Calculated properties

formula	symmetry	method	result
SiP	#160	r2SCAN+rVV10	ab-plane effective electron mass 0.25 mₑ; conduction-band effective mass along c 0.88 mₑ
Na₂CaCoCl₆	#146	r2SCAN+U	conduction-band effective mass along c 49 mₑ
KBC₃F₅	#14	r2SCAN	electron effective mass along a 2.6 mₑ
C₁₄H₁₁DyN₂O₁₁	#2	r2SCAN+rVV10	conduction-band effective mass at 22° from the normal to the (001) plane 3.2 mₑ; effective electron mass at 25° to the [111] direction 7.4 mₑ; effective electron mass at 17° to the a* axis 12 mₑ
C₂₁H₁₆O	#2	r2SCAN+rVV10	effective electron mass at 27° to the [111] direction 2.9 mₑ; effective electron mass at 13° to the [11−1] direction 6.1 mₑ; effective electron mass at 15° to the [1−10] direction 22 mₑ
Ba2PuO5(OH)	P1	r2SCAN	electron effective mass me* at 6° from a 12 mₑ; conduction-band effective mass 10° off the ac-plane normal 46 mₑ
Cs₅GeAs₃	#62	r2SCAN+rVV10	electron effective mass along [010] 1.1 mₑ; electron effective mass along a 1.4 mₑ; conduction-band effective mass along c 4.0 mₑ
TlNpCl₅	#15	r2SCAN+rVV10	electron effective mass in a direction tilted 2 degrees from the c axis 13 mₑ; effective electron mass at 2° to the a* axis 46 mₑ
K₂RuOF₄	#55	r2SCAN	conduction-band effective mass along c 0.22 mₑ
Cs₂Ti₅O₁₁	#12	r2SCAN	electron effective mass along [010] 0.94 mₑ
Na₄BeF₆	#9	r2SCAN	effective electron mass at 4° to the [10−1] direction 0.63 mₑ; electron mass transverse to that direction 0.64 mₑ
Rb₃NaS₂	#72	r2SCAN+rVV10	electron effective mass along a 0.31 mₑ; electron effective mass along [010] 0.34 mₑ; conduction-band effective mass along c 0.36 mₑ